- CdZn3Se3Te in R3m: PET-MAD-S 1.6 (machine-learned potential) (remark: without LO-TO splitting) highest-frequency Γ mode without LO–TO splitting 232 cm^-1